Ba3P3O10Br (P212121) | r2SCAN | conventional cell volume (Z = 4): 1148 Å³ | volume per atom: 16.88 Å³
hexagonal Ag3In (P63/mmc) | PBEsol | cell volume V: 141.8 Å³ | number of formula units Z: 2